{"formula": "Nb", "xc": "DFT-PBEsol", "cell volume V [Å³]": 35.43, "number of atoms in the cell": 2, "volume per atom [Å³]": 17.71}
{"formula": "Al5P2As2N", "sg": "R3m", "xc": "DFT (r2SCAN)", "unit cell volume (hexagonal axes) [Å³]": 578.2, "number of formula units Z": 3, "volume per atom [Å³]": 19.27}
{"formula": "beta-Ge3N4", "sg": "P6_3/m, hexagonal", "xc": "SevenNet-0 (machine-learned potential)", "unit cell volume [Å³]": 178.0, "number of atoms in the cell": 14, "volume per atom [Å³]": 12.72}
{"formula": "Ti3Mo2Ni", "sg": "P4/mmm, tetragonal", "xc": "DFT (r2SCAN)", "cell volume V (6 atoms) [Å³]": 89.76}
{"formula": "NiPt5Cu4", "sg": "P4_2, tetragonal", "xc": "DFT-PBE", "volume of the conventional unit cell [Å³]": 278.0, "number of atoms in the cell": 20}
{"formula": "HfNbTi2O8", "sg": "P422, tetragonal", "xc": "MACE-MPA-0 (machine-learned potential)", "cell volume V (12 atoms) [Å³]": 126.2}
{"formula": "Ta2Fe3Ge", "sg": "P6_3/mmc, hexagonal", "xc": "DFT (r2SCAN)", "cell volume [Å³]": 163.6, "number of formula units Z": 2, "volume per atom [Å³]": 13.63}
{"formula": "Y3ScAl4", "sg": "P4/mmm", "xc": "DFT (r2SCAN)", "volume of the unit cell (Z = 1) [Å³]": 178.5}
{"formula": "SnSi4CGe4", "sg": "R3m, rhombohedral", "xc": "PET-OMat-S (machine-learned potential)", "cell volume (hexagonal axes) [Å³]": 624.5, "number of formula units Z": 3}
{"formula": "rock-salt HfN", "sg": "Fm-3m", "xc": "optB88-vdW", "conventional cell volume (Z = 4) [Å³]": 92.17}
{"formula": "AgFeBr2I2", "sg": "C2, monoclinic", "xc": "hybrid DFT (HSE06)", "unit-cell volume (12 atoms) [Å³]": 485.1}
{"formula": "W3Mo3S20", "sg": "Pm, monoclinic", "xc": "vdW-DF-cx", "cell volume V [Å³]": 567.8, "number of formula units Z": 1}